Computed values

Within r2SCAN, NdMoO4Cl in Pbam (remark: 4f levels left out) is found to have an E_above_hull of 0.0 meV atom⁻¹ and a mass density of 4.33 g cm⁻³.
Within r2SCAN, RbKPdH2 in I4mm is found to have an E_above_hull of 6 meV atom⁻¹, a cohesive energy of the solid of 2.37 eV per atom and a mass density of 3.48 g cm⁻³.
Within r2SCAN, Na2Ba4W2O11 in Amm2 is found to have an E_above_hull of 0.0 meV atom⁻¹, a cohesive energy of the solid of 5.80 eV per atom, a mass density of 6.35 g cm⁻³ and a formation energy with SOC of -2.770 eV per atom.
BaCu2SiSeS3 in P1 was studied in r2SCAN, where its E_above_hull equals 36 meV atom⁻¹, its cohesive energy of the solid equals 4.26 eV per atom and its mass density equals 4.23 g cm⁻³.